Simulation summary

Crystal & Symmetry & Functional & Bulk modulus B [GPa] \\
\hline
CuRuSrGe₂ & I4̄m2 & r2SCAN meta-GGA & 71 \\
Fe₄Nb₅Si₄ & I4/m & r2SCAN meta-GGA & 192 \\
Zn6SiGe2O12 & P1 & MACE-MPA-0 (machine-learned potential) & 107 \\
BeZnPb₄Si₄O₁₄ & P4̄ & r2SCAN meta-GGA & 93 \\
ZnMg₃Se₃Te & Cm & MACE-MPA-0 (machine-learned potential) & 44 \\
TmP & Fm-3m & r2SCAN meta-GGA & 96 \\
Cu₄Y₃Ca & R3̄m & r2SCAN meta-GGA & 66 \\
InLuO₂F₂ & Pc & DFT (PBEsol) & 135 \\
Cu₃Tm₂KSe₅ & Cmcm & r2SCAN+rVV10 & 56 \\
Ag8PdGa7O16 & C2/m & r2SCAN meta-GGA & 157 \\
V₂TiBaO₈ & P3̄m1 & r2SCAN meta-GGA & 77 \\
CrNdTeO₆ & P3̄1c & r2SCAN+U & 154 \\